DFT results

Ti5Zn2Ga (I4/mmm); r2SCAN; bare intraband plasma frequency ħω_p 3.48 eV; smallest eigenvalue of the unscreened plasma frequency tensor 2.16 eV; lowest plasmon energy 15.76 eV; localised surface plasmon Q factor (−ε1/ε2) for 633 nm light 0.06; solar absorptance of an opaque sample 42 %; T_lum (film thickness 10 nm) 23 %
In2Ag10Sr (Fmmm, no. 69); r2SCAN; bare intraband plasma frequency ħω_p 5.36 eV; smallest eigenvalue of the unscreened plasma frequency tensor 4.92 eV; localised surface plasmon Q factor (−ε1/ε2) for 633 nm light 1.9; solar absorptance of an opaque sample 19 %; T_lum (film thickness 10 nm) 35 %; hyperbolic window width 0.00 eV
Bi2InPd7Sb2 (C2/m, no. 12); r2SCAN; bare intraband plasma frequency ħω_p 4.19 eV; smallest eigenvalue of the unscreened plasma frequency tensor 2.41 eV; lowest plasmon energy 13.33 eV; localised surface plasmon Q factor (−ε1/ε2) for 633 nm light 0.64; solar absorptance of an opaque sample 31 %; T_lum (film thickness 10 nm) 23 %
ZnMn4S8 (F-43m); r2SCAN; bare intraband plasma frequency ħω_p 2.15 eV; lowest plasmon energy 20.32 eV; solar absorptance of an opaque sample 64 %; T_lum (film thickness 10 nm) 46 %; mean interband ε″ (800–2500 nm) 11
Hf4CP2N (P-3m1, no. 164); r2SCAN; bare intraband plasma frequency ħω_p 3.93 eV; smallest eigenvalue of the unscreened plasma frequency tensor 2.54 eV; lowest plasmon energy 20.37 eV; solar absorptance of an opaque sample 48 %; T_lum (film thickness 10 nm) 28 %; hyperbolic window width 0.08 eV
CoTa (P6_3/mmc, no. 194); r2SCAN; bare intraband plasma frequency ħω_p 2.90 eV; smallest eigenvalue of the unscreened plasma frequency tensor 2.54 eV; lowest plasmon energy 21.27 eV; solar absorptance of an opaque sample 39 %; T_lum (film thickness 10 nm) 17 %; hyperbolic window width 0.00 eV
Al2Cu3NiZr2 (P3m1, no. 156); r2SCAN; bare intraband plasma frequency ħω_p 3.00 eV; smallest eigenvalue of the unscreened plasma frequency tensor 1.85 eV; lowest plasmon energy 14.92 eV; solar absorptance of an opaque sample 49 %; T_lum (film thickness 10 nm) 22 %; hyperbolic window width 0.00 eV
Mg3AgIn2 (P4/mmm); r2SCAN; bare intraband plasma frequency ħω_p 8.24 eV; smallest eigenvalue of the unscreened plasma frequency tensor 7.79 eV; lowest plasmon energy 10.87 eV; localised surface plasmon Q factor (−ε1/ε2) for 633 nm light 1.7; solar absorptance of an opaque sample 14 %; T_lum (film thickness 10 nm) 20 %
SnRuY2Si (C2/m, no. 12); r2SCAN; bare intraband plasma frequency ħω_p 2.22 eV; smallest eigenvalue of the unscreened plasma frequency tensor 1.71 eV; lowest plasmon energy 15.53 eV; solar absorptance of an opaque sample 53 %; T_lum (film thickness 10 nm) 29 %; hyperbolic window width 0.00 eV
InRhZr (P-62m, no. 189); r2SCAN; bare intraband plasma frequency ħω_p 2.56 eV; smallest eigenvalue of the unscreened plasma frequency tensor 2.07 eV; lowest plasmon energy 13.51 eV; solar absorptance of an opaque sample 47 %; T_lum (film thickness 10 nm) 17 %; hyperbolic window width 0.00 eV
ordered Zr0.5Ti0.5As (P6_3mc, no. 186); r2SCAN; bare intraband plasma frequency ħω_p 2.62 eV; smallest eigenvalue of the unscreened plasma frequency tensor 2.04 eV; lowest plasmon energy 19.15 eV; localised surface plasmon Q factor (−ε1/ε2) for 633 nm light 0.05; solar absorptance of an opaque sample 47 %; T_lum (film thickness 10 nm) 32 %
HfTa3C2 (P-3m1); r2SCAN; bare intraband plasma frequency ħω_p 3.06 eV; smallest eigenvalue of the unscreened plasma frequency tensor 2.84 eV; lowest plasmon energy 21.39 eV; solar absorptance of an opaque sample 49 %; T_lum (film thickness 10 nm) 26 %; hyperbolic window width 0.00 eV
SnGaNi4 (Pmc2_1, no. 26); r2SCAN; bare intraband plasma frequency ħω_p 3.04 eV; smallest eigenvalue of the unscreened plasma frequency tensor 2.42 eV; lowest plasmon energy 16.62 eV; localised surface plasmon Q factor (−ε1/ε2) for 633 nm light 0.38; solar absorptance of an opaque sample 39 %; T_lum (film thickness 10 nm) 33 %
GaIn2Ir2NiTi3 (Amm2, no. 38); r2SCAN; bare intraband plasma frequency ħω_p 1.49 eV; smallest eigenvalue of the unscreened plasma frequency tensor 1.00 eV; lowest plasmon energy 13.64 eV; solar absorptance of an opaque sample 43 %; T_lum (film thickness 10 nm) 17 %; hyperbolic window width 0.00 eV
AlInZn (P2_1/m, no. 11); r2SCAN; bare intraband plasma frequency ħω_p 7.41 eV; smallest eigenvalue of the unscreened plasma frequency tensor 6.24 eV; lowest plasmon energy 12.38 eV; localised surface plasmon Q factor (−ε1/ε2) for 633 nm light 0.90; solar absorptance of an opaque sample 20 %; T_lum (film thickness 10 nm) 10 %
V4W3Mo (Pmmm); r2SCAN; bare intraband plasma frequency ħω_p 7.34 eV; smallest eigenvalue of the unscreened plasma frequency tensor 6.87 eV; lowest plasmon energy 11.95 eV; solar absorptance of an opaque sample 35 %; T_lum (film thickness 10 nm) 17 %; hyperbolic window width 0.00 eV
Cu3BaP3 (Pm-3n, no. 223); r2SCAN; bare intraband plasma frequency ħω_p 3.91 eV; lowest plasmon energy 2.63 eV; energy width of the transparent range above the plasmon 0.00 eV; localised surface plasmon Q factor (−ε1/ε2) for 633 nm light 1.4; solar absorptance of an opaque sample 40 %; T_lum (film thickness 10 nm) 57 %
Pd2Mg9Ca3 (Immm, no. 71); r2SCAN; bare intraband plasma frequency ħω_p 4.94 eV; smallest eigenvalue of the unscreened plasma frequency tensor 4.87 eV; lowest plasmon energy 10.47 eV; localised surface plasmon Q factor (−ε1/ε2) for 633 nm light 2.1; solar absorptance of an opaque sample 19 %; T_lum (film thickness 10 nm) 45 %
Zn4Sr2Ge3Si (P-4m2, no. 115); r2SCAN; bare intraband plasma frequency ħω_p 4.94 eV; smallest eigenvalue of the unscreened plasma frequency tensor 1.68 eV; lowest plasmon energy 13.66 eV; solar absorptance of an opaque sample 45 %; T_lum (film thickness 10 nm) 21 %; hyperbolic window width 0.53 eV
InPt5Sb (P4/mmm, no. 123); r2SCAN; bare intraband plasma frequency ħω_p 2.96 eV; smallest eigenvalue of the unscreened plasma frequency tensor 2.73 eV; localised surface plasmon Q factor (−ε1/ε2) for 633 nm light 0.22; solar absorptance of an opaque sample 35 %; T_lum (film thickness 10 nm) 14 %; mean interband ε″ (800–2500 nm) 52
ZrNi2Ga3 (P6/mmm); r2SCAN; bare intraband plasma frequency ħω_p 4.65 eV; smallest eigenvalue of the unscreened plasma frequency tensor 4.59 eV; lowest plasmon energy 15.85 eV; solar absorptance of an opaque sample 47 %; T_lum (film thickness 10 nm) 24 %; hyperbolic window width 0.00 eV
Au3PdY2 (Pmm2, no. 25); r2SCAN; bare intraband plasma frequency ħω_p 5.02 eV; smallest eigenvalue of the unscreened plasma frequency tensor 4.57 eV; lowest plasmon energy 10.48 eV; localised surface plasmon Q factor (−ε1/ε2) for 633 nm light 0.29; solar absorptance of an opaque sample 42 %; T_lum (film thickness 10 nm) 41 %
Ba4MgAg3 (Pmm2); r2SCAN; bare intraband plasma frequency ħω_p 2.87 eV; smallest eigenvalue of the unscreened plasma frequency tensor 1.98 eV; lowest plasmon energy 7.44 eV; localised surface plasmon Q factor (−ε1/ε2) for 633 nm light 0.86; solar absorptance of an opaque sample 38 %; T_lum (film thickness 10 nm) 51 %
Zr5Sc (Cmmm, no. 65); r2SCAN; bare intraband plasma frequency ħω_p 4.46 eV; smallest eigenvalue of the unscreened plasma frequency tensor 4.35 eV; lowest plasmon energy 7.71 eV; localised surface plasmon Q factor (−ε1/ε2) for 633 nm light 0.35; solar absorptance of an opaque sample 36 %; T_lum (film thickness 10 nm) 27 %